We ran GFN1-xTB (tight binding) on Ti (space group P6/mmm) and found that its cell volume V is 54.55 Å³ and its number of atoms in the cell is 3.
We ran r2SCAN meta-GGA on Ba4Zn6AlTlSn8 (space group I-42m, No. 121) and found that its unit cell volume is 1065 Å³ and its number of formula units Z is 2.
We ran PET-OMat-S+D3(BJ) (machine-learned potential) on C22H12Se4 (space group P-1, No. 2) and found that its cell volume V is 859.2 Å³ and its number of atoms in the cell is 76.
We ran HISS on TaPt2Al (space group P4/mmm, No. 123) and found that its volume of the unit cell is 60.11 Å³ and its number of atoms in the cell is 4.